r²SCAN+rVV10 shifted to the HSE06 gap gives CaCeAs2 [R-3m] a calculated energy difference ΔE (absorption onset minus band gap) of 0.54 eV, a photon energy at which the direct absorption coefficient reaches 10 μm⁻¹ of 1.77 eV, a direct-transition absorption coefficient α(589 nm) of 39 per μm and a η_max of an ideal 0.5 μm thick solar cell (direct transitions only) of 18.0 %.
r²SCAN gives P incorporated on the Si sublattice paired with P incorporated on the Si sublattice in β-Si₃N₄ (remark: some electrons of P_Si–P_Si(-4) may be the host's own; P_Si–P_Si(-4) may not be converged) a transition level ε(2-/4-) measured from the VBM of 4.75 eV.
r²SCAN predicts that In₃RuLa₈ [P6₃mc, #186] has a per-atom electron population of the occupied La(5d) states of 2.2, an occupied La 5d band centre relative to EF of -1.44 eV, a per-atom electron population of the occupied La(4f) states of 0.1, an occupied La 4f band centre relative to EF of -1.18 eV, a per-atom electron population of the occupied Ru(4d) states of 7.3 and an occupied Ru 4d band centre relative to EF of -2.17 eV.
r²SCAN+rVV10 predicts that EuRbI₃ [Cmcm, #63] has a density of states effective mass for electrons of 0.48 m_0, an effective density of states in the conduction band at 300 K of 8.3e+18 cm⁻³, a spacing of the two lowest conduction bands in the spin channel of the CBM of 0.06 eV, a separation between the spin-up and spin-down conduction band minima of 0.47 eV, a hole effective mass of 37 m_0 and a valence band DOS mass of 23 m_0.
HSE06+SOC predicts that electrons in CoTiP [Pnma, #62] has a (PF/τ)_max (300 K) of 4.3 ×10¹⁰ W/(m K² s), a (PF/τ)_max (600 K) of 9.7 ×10¹⁰ W/(m K² s) and a (PF/τ)_max (900 K) of 11 ×10¹⁰ W/(m K² s).
r²SCAN+rVV10 gives hexagonal CuS(0001) deposited on trigonal Si₃N₄(101̄0) (remark: this method failed a lab check: work of separation) a work of interfacial separation of 1.29 J m-2.
r²SCAN with hybrid band edges gives amorphous Al0.8B0.2O1.5 on GaN (remark: a learned potential made the glass) a valence-band edge of GaN above that of Al₀.₈B₀.₂O₁.₅ of 1.37 eV.
HSE12+SOC gives Mo₄NbTa₃ [Im3̄m, #229] a calculated energy gap of 0.00 eV.
r²SCAN gives VAlY₃S₇ [P6₃, #173] (T/K = 300) a frequency at which the normalised accumulated lattice thermal conductivity for 100 nm crystallites reaches 50% of 52 cm⁻¹ and a frequency at which the normalised accumulated lattice thermal conductivity for 100 nm crystallites reaches 90% of 158 cm⁻¹.
r²SCAN+U predicts that PuBiRb₂O₆ [Fm3̄m, #225] has a per-atom electron population of the occupied Rb(4p) states of 5.9, a barycentre of the filled part of the Rb 4p band referenced to the valence band edge Ev of -9.29 eV, a per-atom electron population of the occupied Bi(6s) states of 1.7, a barycentre of the filled part of the Bi 6s band referenced to the valence band edge Ev of -8.44 eV, a per-atom electron population of the occupied Bi(6p) states of 1.2 and a barycentre of the filled part of the Bi 6p band referenced to the valence band edge Ev of -4.06 eV.
r²SCAN predicts that TiV2Ga [Ama2] has a second-order elastic constant C11 of 258 GPa, a second-order elastic constant C12 of 75.8 GPa, a second-order elastic constant C13 of 74.2 GPa, a second-order elastic constant C22 of 216 GPa, a second-order elastic constant C23 of 79.8 GPa and a second-order elastic constant C33 of 199 GPa.
Boltzmann equation in r²SCAN predicts that Cu₂GeO₃ [Cmc2₁, #36] has a r2SCAN BTE coherent share of κ_lat at 300 K of 15.75 %, a lattice thermal conductivity anisotropy ratio κ_max/κ_min at 300 K (BTE, r2SCAN) of 1.64, a minimum principal component of κph(300 K) from the BTE at the r²SCAN level of 1.68 W/m-K, a mean relative spectral width of the phonon modes at 300 K from Boltzmann transport theory at the r²SCAN level of 4.26 % and a Tr(κL)/3 (r2SCAN, T = 300 K) of 2.1 W/m-K.
r²SCAN+U predicts that SrLa3Ni2O8 [Amm2] (remark: has imaginary modes; without LO-TO splitting) has a top zone-centre optical mode of 675 cm⁻¹.
r²SCAN+rVV10 shifted to the HSE06 gap predicts that NpCs₂I₅Br [I4mm, #107] has a refractive index perpendicular to the c axis at 589 nm of 2.18 and a RI at 589 nm (along c) of 2.16.
r²SCAN+rVV10 gives PuPbNa₂Te₄ [P2/m, #10] a Pu-site μ_spin magnitude (incl. SOC) of 4.41 μ_B.
r²SCAN gives BiNa₂Cs [R3m, #160] a heat of formation of -0.49 eV per atom.
r²SCAN predicts that IrYS₃ [Pnma, #62] has a heat of formation of -1.34 eV per atom.
r²SCAN gives MgCu5Ge2 [P4/mmm] (remark: metallic, and in good metals electrons carry most of the heat) a Pugh's ratio B/G of 4.37, a longitudinal sound velocity vL of 4.35 km/s, a transverse acoustic velocity of 1.82 km/s, a mean sound speed of 2.06 km/s, a T_Debye of 259 K and a κ_min of 0.79 W/m-K.
r²SCAN predicts that the (11-1) surface of BeAs2 [C2/c] has a surface formation energy of 0.71 J m-2.
HSE12s gives Dy incorporated on the Lu sublattice in scheelite VLuO₄ (Dy doping level: 25%) a total spin moment ms of the cell of 5 μ_B and a largest local spin magnetic moment μ_spin of 4.925 μ_B.
r²SCAN+rVV10 gives Y₈As₃PSe₃ [R3̄m, #166] a plasma energy of 2.85 eV, an rms Fermi velocity ⟨v_F²⟩^(1/2) of 3.94 ×10⁵ m/s, a product of resistivity and mean free path of 27.4 ×10⁻¹⁶ Ω m², a smallest intraband plasma frequency of 2.81 eV, a maximum plasma frequency of 2.93 eV and a resistivity × MFP along the best axis of 26.6 ×10⁻¹⁶ Ω m².
r²SCAN predicts that RaEuF5 [C2/c] has a net magnetic moment μ of 0.00 μB per atom.
r²SCAN+U predicts that CoMnTeO6 [P42nm] has a hole effective mass mh* in the (001) plane of 2.5 m_0 and a hole eff. mass (c direction) of 3.8 m_0.
r²SCAN predicts that La3BiO6 [Ia-3] has a bulk modulus B of 118 GPa.
r²SCAN+rVV10 predicts that monoclinic MoO₂(101̄) deposited on rhombohedral LiCoO₂(0001) has a smallest cross-interface atomic separation of 2.03 angstrom and an interfacial dipole shift of 2.48 eV.
r²SCAN predicts that CuCoTiS4 [Imma] has a heat of formation of -0.91 eV per atom.
r²SCAN+rVV10 gives Cu₂Br₃Cl [C2/m, #12] a volume per atom of 23.9 Å³ per atom.
PBEsol+DMFT at 600 K gives Mn₂Nd₂BaO₇ [I4/mmm, #139] (double counting: following, bands: pbesol, kelvin: 600) (remark: 4f levels left out) a magnetic-ion share of the DMFT DOS at the gap edge where that share is smaller (0 if gapless or if a wide band sets the gap) of 0.00 %.
r²SCAN gives orthorhombic WBi₂O₆ [Pca2₁, #29] a second-order elastic constant C11 of 137 GPa, a second-order elastic constant C12 of 44.3 GPa, a second-order elastic constant C13 of -5.5 GPa, a second-order elastic constant C22 of 105 GPa, a second-order elastic constant C23 of 15.7 GPa and a second-order elastic constant C33 of 114 GPa.
r²SCAN predicts that the (001) surface of Y2Al3Si2 [C2/m] (ending in Si over Y) has a WF of 3.72 eV.
r²SCAN+rVV10 predicts that C₁₄H₈Br₂S₂ [C2/c, #15] has a shortest C–H distance of 1.08 angstrom, a nearest-neighbour C–C distance of 1.39 angstrom, a shortest C–S distance of 1.75 angstrom and a shortest C–Br distance of 1.90 angstrom.
GGA-PBEsol gives Zn₂Li₂Ca₃P₄ [P3̄m1, #164] a CBM effective mass of 0.17 m_0.